Formula, Symmetry, System, Method, Remark, Result
Fe4Ni5Al10, I4/m, -, r2SCAN, -, formation energy -0.47 eV/atom
H4 Lu2 S2 Sr1, I4/mmm, -, HSE06, -, min. optical phonon freq. at Γ (imag. as negative) 70.48 cm⁻¹
La5Y3O12, I212121, -, r2SCAN, -, formation energy -3.73 eV/atom
Bi1 F6 Ga1, R3̄, "(112̄0)-plane biaxial strain: +1%, cell clamped out of plane", r2SCAN, doubtful: it relaxed to a cell whose proportions differ from the given one's by over 8%, min. optical phonon freq. at Γ (imag. as negative) 110.7 cm⁻¹
Rh6 Sn1 Zn5, Cmmm, -, r2SCAN, -, incompressibility 194 GPa
Na1 Pa1 Sc1 Se4, Imma, -, r2SCAN+rVV10, -, Pa spin moment magnitude (with SOC) 0.89 μB
magnesium monosulfide (MgS), R3m, -, r2SCAN, signs depend on the cell's orientation, piezoelectric strain constant d15 -9.3 pC/N; piezoelectric strain constant d22 0.8 pC/N; piezoelectric strain constant d31 -4.8 pC/N; piezoelectric strain constant d33 10.5 pC/N
ordered Ta₀.₇₅Nb₀.₂₅As, C2, -, r2SCAN, -, incompressibility 184 GPa
rock-salt MgSe, Fm-3m, -1.5% uniaxial strain along [111], OFR2, -, E_strain 1.632 meV/atom; uniaxial stress σ (positive in tension) -1.727 GPa
Ag2HgSeCl2, Cmc21, -, r2SCAN+rVV10, -, conduction-band density-of-states effective mass 0.33 m0; effective density of states in the conduction band at room temperature 4.8e+18 cm^-3; spacing of the two lowest CBs 0.48 eV; valence-band hole effective mass 2.8 m0; effective hole mass for density of states calculations 4.7 m0; effective density of states for holes at room temperature 2.6e+20 cm^-3
Mg4 Pd15 Sc1, P4/mmm, -, r2SCAN, -, DOS(EF) 0.88 per eV per atom
Ni1 P2 Si1, P3m1, "(112̄0) slab, 3.4 Å thick layer", PBEsol, -, work function Φ 5.13 eV